Simulation summary

With DFT (r2SCAN), we obtain for ZrNbFe₄ (F4̄3m, #216) an energy above the ground-state hull of 28 meV per atom, an atomisation energy per atom of 5.22 eV/atom, a density of states at the Fermi level of 0.84 per eV per atom, a bare Sommerfeld coefficient of 11.88 mJ/(mol K²) and a theoretical density of 7.89 g/cm3.
Calculations on MgHfGa (P6₃/mmc, #194) with DFT (r2SCAN) yield an energy above the ground-state hull of 132 meV per atom, an atomisation energy per atom of 3.91 eV/atom, a density of states at the Fermi level of 0.29 per eV per atom, a bare Sommerfeld coefficient of 2.04 mJ/(mol K²), a theoretical density of 8.14 g/cm3 and a spin-orbit-corrected formation energy per atom of -0.271 eV/atom.
Calculations on iron monostannide (FeSn) (C2/m, #12) with DFT (r2SCAN) yield an energy above the ground-state hull of 139 meV per atom, an atomisation energy per atom of 3.82 eV/atom, a density of states at the Fermi level of 0.48 per eV per atom, a bare Sommerfeld coefficient of 2.28 mJ/(mol K²), a theoretical density of 8.12 g/cm3 and a spin-orbit-corrected formation energy per atom of 0.141 eV/atom.
Calculations on TiNbRu₂ (P4/mmm, #123) with DFT (r2SCAN) yield an energy above the ground-state hull of 29 meV per atom, an atomisation energy per atom of 6.47 eV/atom, a density of states at the Fermi level of 0.71 per eV per atom, a bare Sommerfeld coefficient of 6.72 mJ/(mol K²) and a theoretical density of 9.46 g/cm3.
With DFT (r2SCAN), we obtain for ScCu₄ZnAl₂ (R3̄m, #166) an energy above the ground-state hull of 90 meV per atom, an atomisation energy per atom of 3.78 eV/atom, a density of states at the Fermi level of 0.44 per eV per atom, a bare Sommerfeld coefficient of 8.32 mJ/(mol K²) and a theoretical density of 6.22 g/cm3.
Calculations on ScHf₂Fe₄Ge₄ (Immm, #71) with DFT (r2SCAN) yield an energy above the ground-state hull of 33 meV per atom, an atomisation energy per atom of 5.09 eV/atom, a density of states at the Fermi level of 0.44 per eV per atom, a bare Sommerfeld coefficient of 11.6 mJ/(mol K²), a theoretical density of 8.93 g/cm3 and a spin-orbit-corrected formation energy per atom of -0.457 eV/atom.
With DFT (r2SCAN), we obtain for La₄NiZn (F4̄3m, #216) an energy above the ground-state hull of 22 meV per atom, an atomisation energy per atom of 3.85 eV/atom, a density of states at the Fermi level of 0.85 per eV per atom, a bare Sommerfeld coefficient of 12.00 mJ/(mol K²) and a theoretical density of 6.68 g/cm3.
With DFT (r2SCAN), we obtain for Ag₅Se₂F₂ (C2/m, #12) an energy above the ground-state hull of 9 meV per atom, an atomisation energy per atom of 2.96 eV/atom, a density of states at the Fermi level of 0.14 per eV per atom, a bare Sommerfeld coefficient of 2.97 mJ/(mol K²) and a theoretical density of 7.10 g/cm3.